Computed values

Crystal; Symmetry; Functional; Calculated band gap [eV]
ScRuNiZn; Pmmm, No. 47; DFT-HSE06; 0.00